Calculated properties

We ran rMS-RPBEl on Sn$_2$GeC$_9$ in P3m1 and found that its volume of the conventional unit cell (12 atoms) is 116.8 Å³.
We ran r2SCAN meta-GGA on La$_2$Hg$_6$Cd$_8$Zn$_3$ in R-3m and found that its volume of the conventional unit cell (hexagonal axes) is 1243 Å³ and its number of atoms in the cell is 57.
We ran r2SCAN+rVV10 on Sr$_2$NBr in R-3m and found that its volume of the conventional unit cell (hexagonal axes, Z = 3) is 289.7 Å³ and its volume per atom is 24.14 Å³.
When Sc$_3$SiO in Pm-3m is calculated with DFT (PBEsol), the volume of the conventional unit cell (Z = 1) is 77.65 Å³.